DFT results

AgGaS$_2$ (space group P$\bar{4}$m2); DFT (PBEsol); unit cell volume: 84.69 Å³; number of formula units Z: 1; volume per atom: 21.17 Å³
Pt$_7$Ga$_3$ (space group C2/m); DFT (PBE); cell volume V (20 atoms): 307.2 Å³
BaTeF$_6$ (space group Fdd2); r2SCAN meta-GGA; unit-cell volume (128 atoms): 2065 Å³; volume per atom: 16.13 Å³
Zr$_5$B$_4$ (space group Pmmm); r2SCAN meta-GGA; unit cell volume (18 atoms): 262.6 Å³; volume per atom: 14.59 Å³
Ti2InC (space group P63/mmc); r2SCAN-L; cell volume V: 120.6 Å³; number of atoms in the cell: 8
Fe$_6$ZnGe (space group P4/mmm); SevenNet-0 (machine-learned potential); unit cell volume (8 atoms): 98.00 Å³
FeZnPBr (space group Pm); DFT (PBE); cell volume (4 atoms): 74.94 Å³
CdZn$_3$S$_4$ (space group P$\bar{4}$m2); r2SCAN meta-GGA; cell volume: 167.2 Å³; number of formula units Z: 1; volume per atom: 20.90 Å³
CuTe$_2$O$_4$Br (space group Pca2$_1$); r2SCAN+rVV10; cell volume V: 552.0 Å³; number of formula units Z: 4
pyrochlore Lu$_2$Sn$_2$O$_7$; r2SCAN+D3(BJ)-ATM; cell volume: 1087 Å³; number of atoms in the cell: 88
ZnNi$_9$Si$_2$AsO$_{16}$ (space group R$\bar{3}$m); r2SCAN+U; cell volume (hexagonal axes, Z = 3): 841.3 Å³
Zn$_5$Se$_4$Te (space group C2/m); r2SCAN meta-GGA; cell volume: 401.8 Å³; number of formula units Z: 2
TlBi$_2$O$_4$Br (space group P4/nmm); r2SCAN+rVV10; unit cell volume (16 atoms): 280.0 Å³; volume per atom: 17.50 Å³
CsK$_2$RbN$_2$O$_{16}$Br$_2$ (space group C222); MACE-MPA-0 (machine-learned potential); unit cell volume: 896.3 Å³; number of formula units Z: 2
K$_3$H$_2$F (space group I4/mmm); DFT (PBEsol); volume of the conventional unit cell: 246.5 Å³; number of atoms in the cell: 12
Cs$_2$Li$_4$Br$_5$Cl (space group I$\bar{4}$2m); HISS+SOC; volume of the unit cell (24 atoms): 693.8 Å³; volume per atom: 28.91 Å³
Fe$_5$Co$_5$Al$_6$Si$_4$ (space group I$\bar{4}$); DFT (PBEsol); unit cell volume (40 atoms): 430.0 Å³
NbCo2Zn (space group Fm-3m); N12; unit cell volume: 200.1 Å³; number of formula units Z: 4
rock-salt LaSb (space group Fm$\bar{3}$m); r2SCAN+D4; unit-cell volume (8 atoms): 279.6 Å³
Mg3La3Cu3As2P4 (space group Cm); PET-MAD-S 1.6 (machine-learned potential); unit cell volume: 636.2 Å³; number of formula units Z: 2; volume per atom: 21.21 Å³
NaSr2Zr4Zn12 (space group R3m); r2SCAN+rVV10; cell volume (hexagonal axes): 1183 Å³; number of formula units Z: 3
α-MgSO$_4$; HSE06 hybrid DFT; volume of the conventional unit cell: 268.8 Å³; number of formula units Z: 4
Ga$_8$Ti$_8$O$_{27}$S (space group P1); HSE06 hybrid DFT; volume of the conventional unit cell: 578.2 Å³; number of atoms in the cell: 44
AgRuF$_6$ (space group P4$_2$/mcm); r2SCAN meta-GGA; cell volume V: 221.0 Å³; number of formula units Z: 2